## Bi<sub>2</sub>NiO<sub>6</sub> [P4<sub>2</sub>/mnm]
DFT-r2SCAN results
crystallographic density D<sub>x</sub>: 8.42 g/cc
formation energy ΔE<sub>cp</sub> relative to the most competing phases: 56 meV per atom
atomization energy per atom: 3.89 eV/atom

## Cd<sub>6</sub>MnO<sub>8</sub> [Fm-3m]
DFT-r2SCAN results
K<sub>0</sub>: 140 GPa

## YSc12In3 [P4/mmm]
DFT-r2SCAN results
avg. Bader charge (Sc): 0.62 e
avg. Bader charge (In): -2.41 e

## monolayer WSi2N4 on PdTe2
r2SCAN+rVV10 results
unrelaxed work of adhesion: 0.276 J/m^2
interlayer distance: 3.53 Å
contact work function: 4.80 eV
change in vacuum level upon adsorption of the 2D material: -0.220 eV

## BPt<sub>2</sub>Y [P6<sub>2</sub>22], hole carriers
r2SCAN + spin-orbit coupling results
remark: The undoped crystal's own electrons and holes change the coefficient by 10 μV/K or more up to 10²¹ per cm³ at 300 K, up to 10²¹ at 600 K and up to 10²¹ at 900 K, and the second set's often at heavier doping and lower temperature too. Those values, of which some even have their sign reversed, hang on the overlap, and on giving electrons and holes the same relaxation time. r2SCAN can close a real gap. HSE06 gives these bands no gap
thermopower at room temperature for a doping level of 1e+18 cm⁻³: -9 μV/K
thermopower at room temperature for a doping level of 1e+19 cm⁻³: -8 μV/K
thermopower at room temperature for a doping level of 1e+20 cm⁻³: -6 μV/K
thermopower at room temperature for a doping level of 1e+21 cm⁻³: 13 μV/K

## Cs5H4Br [C2/m]
r2SCAN+rVV10 results
hull distance: 31 meV per atom
atomization energy per atom: 2.09 eV/atom
crystallographic density D<sub>x</sub>: 3.60 g/cc

## AlVO4 [P-1], interstitial H, in the growth that favours it most
r2SCAN with HSE06 band edges results
formation energy in the +1 charge state with the Fermi level at the valence band maximum: -2.18 eV
formation energy in the 0 charge state with the Fermi level at the valence band maximum: 1.08 eV
formation energy in the -1 charge state with the Fermi level at the valence band maximum: 6.45 eV

## Cs<sub>2</sub>Cu<sub>3</sub>F<sub>12</sub>Sn [P2<sub>1</sub>/c]
r2SCAN+U results
Sn 5p PDOS per atom integrated over occupied states: 0.7
centre of gravity of the occupied Sn 5p states with respect to the top of the valence band: -4.40 eV
F 2p PDOS per atom integrated over occupied states: 5.7
centre of gravity of the occupied F 2p states with respect to the top of the valence band: -2.80 eV

## CuNb<sub>2</sub>O<sub>6</sub> [P-1], at 300 K
DFT-r2SCAN results
lattice component of thermal conductivity (κ<sub>l</sub>): 8.2 W/(m·K)
isotopically pure κ<sub>ph</sub>: 8.2 W/(m·K)
polycrystalline lattice thermal conductivity (100 nm grain size): 5.8 W/(m·K)
phonon thermal diffusivity D<sub>ph</sub>: 3.3 mm²/s
volumetric specific heat at constant volume: 2.51 MJ/(m³ K)
C<sub>v</sub>-weighted anharmonic phonon linewidth as % of frequency: 1.9

## AuFe<sub>2</sub>Hf<sub>5</sub> [I4/mcm], point defect Zr<sub>Hf</sub> (14-fold site), 1 in 20
rev-vdW-DF2 results
remark: doubtful: it includes the strain energy of another functional's geometry
energy of substitution: 0.18 eV

## LaY2Cu2 [P4/mbm]
DFT-r2SCAN results
avg. Bader charge (La): 0.46 e
avg. Bader charge (Y): 1.35 e
avg. Bader charge (Cu): -1.58 e

## MnNiZr [Imma]
DFT-r2SCAN results
Curie temp.: 771 K
magnetic ordering temperature in the mean-field approximation: 905 K
Curie–Weiss temperature: 905 K
magnon bandwidth W: 247 meV

## C<sub>6</sub>FeGe<sub>2</sub>N<sub>6</sub> [P-3], on the lattice of FeC6Sn2N6
RS-DDH results
calculated E<sub>g</sub>: 5.91 eV

## Al<sub>2</sub>EuTe<sub>4</sub> [P4/nbm]
r2SCAN+rVV10 results
hull distance: 0.0 meV per atom
atomization energy per atom: 3.81 eV/atom
crystallographic density D<sub>x</sub>: 5.29 g/cc
ΔE<sub>f</sub> with SOC: -0.954 eV/atom

## In2GaTeSe2, neutral Ga vacancy (next to 1 In and 3 Te) in a sheet, 36-atom cell
DFT-HSE06 results
calculated largest energy gap near the Fermi level: 1.393 eV
M<sub>tot</sub> per cell: 1 μB
maximum local spin moment: 0.424 μB

## Ba<sub>2</sub>Se<sub>3</sub>Zn [Pnma]
r2SCAN+rVV10 results
root-mean-square displacement of Ba along one axis at 298 K: 0.105 Å
root-mean-square displacement of Zn along one axis at 298 K: 0.110 Å
root-mean-square displacement of Se along one axis at 298 K: 0.102 Å